formula	space group	case	theory	remark	result
KGaSnSeS3	P1	on the lattice of KGaGeSeS3	r2SCAN	-	min. optical phonon freq. at Γ (imag. as negative) 61.71 cm-1
NaCaLaBr6	P3	-2.25% biaxial strain in the (11-20) plane, other dimensions held	PBEsol	-	min. optical phonon freq. at Γ (imag. as negative) 43.92 cm-1; average high-frequency dielectric constant 4.414; orientationally averaged refractive index in the long-wavelength limit 2.101
AlIn4P3Sb2	Imm2, No. 44	-	HSE06	-	min. optical phonon freq. at Γ (imag. as negative) 37.44 cm-1
Al5In2N4As3	Cm, No. 8	-	r2SCAN	-	min. optical phonon freq. at Γ (imag. as negative) 58.10 cm-1
AgLiCl2	P-4m2, No. 115	-	AM05	-	min. optical phonon freq. at Γ (imag. as negative) 55.94 cm-1; average high-frequency dielectric constant 3.086; orientationally averaged refractive index in the long-wavelength limit 1.756; optical birefringence (extraordinary minus ordinary) -0.011
Nb3TiTa2	R-3m, No. 166	same cell size and shape as Ta2Nb3V	PET-OMat-S (machine-learned potential)	-	min. optical phonon freq. at Γ (imag. as negative) 85.73 cm-1
AlAg2	Cmmm, No. 65	-	PBEsol	-	min. optical phonon freq. at Γ (imag. as negative) 71.73 cm-1
Al3B2P3As2	R3m, No. 160	-	HSEsol	-	min. optical phonon freq. at Γ (imag. as negative) 67.28 cm-1
Y2Sc5N7	C2/m	-	PBEsol	-	min. optical phonon freq. at Γ (imag. as negative) 158.2 cm-1
ZnN2F2	C2/m	at 2 GPa	vdW-DF2	doubtful: the cell isn't fully relaxed	min. optical phonon freq. at Γ (imag. as negative) 72.59 cm-1
Ni4Ag	R-3m	-	PET-OMat-S (machine-learned potential)	-	min. optical phonon freq. at Γ (imag. as negative) 63.10 cm-1
Zn6Cu2Ag2LuLa	Imm2, No. 44	-0.8% equibiaxial strain in (010)	PBEsol	-	min. optical phonon freq. at Γ (imag. as negative) 55.15 cm-1